Calculated properties

## Bi2Te [P4/nmm]
PBE+D3(BJ) results
cell volume V: 179.6 Å³
number of atoms in the cell: 6

## monoclinic K₃Tb₂ErS₆ [C2/m]
r²SCAN+rVV10 results
unit cell volume: 609.4 Å³
number of formula units Z: 2

## orthorhombic VIr₂NbO₈ [Imm2]
PBEsol results
conventional cell volume (Z = 2): 257.7 Å³
volume per atom: 10.74 Å³

## cubic Fe (elemental iron) [Fm3̄m]
PBEsol results
remark: doubtful
unit cell volume (4 atoms): 39.41 Å³

## orthorhombic SrNdTi₂O₆ [Pmn2₁]
PBE results
volume of the unit cell: 243.4 Å³
number of formula units Z: 2

## Sc3AlAs4S16 [I-4]
r²SCAN+D3(BJ)-ATM results
cell volume V (48 atoms): 1201 Å³

## tetragonal Mn₂FeZn [P4/mmm]
BEEF-vdW results
cell volume V: 49.63 Å³
number of formula units Z: 1

## tetragonal ScCuAl₂ [P4/mmm]
revTPSS results
cell volume V: 63.71 Å³
number of atoms in the cell: 4

## rhombohedral HfZrSnS₆ [R3]
vdW-DF2 results
unit cell volume (hexagonal axes): 680.8 Å³
number of atoms in the cell: 27

## rhombohedral NiFeO₃ [R32]
revPBE results
unit-cell volume (hexagonal axes, 30 atoms): 294.2 Å³

## Mg4La2NdAg4 [Immm]
PET-OMat-S (machine-learned potential) results
cell volume V (Z = 2): 550.0 Å³
volume per atom: 25.00 Å³

## trigonal CdZnSeTe [P3m1]
PBEsol results
cell volume: 336.0 Å³
number of atoms in the cell: 12

## Lu2HfN3 [P-3m1]
PET-OMat-S (machine-learned potential) results
unit cell volume (6 atoms): 76.12 Å³

## AgHgBi2As2 [Pm]
PET-OMat-S (machine-learned potential) results
volume of the unit cell (6 atoms): 162.0 Å³

## ScTiPd3Au4 [Cm]
HSE06 results
conventional cell volume (Z = 2): 295.1 Å³

## monoclinic Ba₂Cu₂Te₂Se [C2/m]
PET-OMat-S (machine-learned potential) results
unit cell volume (Z = 2): 471.9 Å³

## orthorhombic TbRe₂SiC [Cmcm]
r²SCAN results
conventional cell volume: 310.4 Å³
number of atoms in the cell: 20

## InThTe [P4/nmm]
r²SCAN results
unit cell volume (6 atoms): 178.9 Å³

## cubic RhSbF₆ [Fm3̄m]
r²SCAN results
volume of the unit cell (32 atoms): 568.0 Å³

## ScMoCo2SiAs [Pmn21]
r²SCAN+rVV10 results
volume of the conventional unit cell (Z = 2): 161.0 Å³

## vacancy-ordered double perovskite rubidium hexabromostannate(IV) [Fm3̄m]
PBEsol results
unit-cell volume (Z = 4): 1200 Å³

## tetragonal LiIn₂AsS₂ [I4̄m2]
r²SCAN+rVV10 results
unit cell volume: 290.6 Å³
number of atoms in the cell: 12

## MgInNH2 [P-6m2]
rev-vdW-DF2 results
cell volume: 94.40 Å³
number of atoms in the cell: 5

## trigonal AuAg₂In [P3̄m1]
PBEsol results
unit-cell volume (Z = 1): 72.85 Å³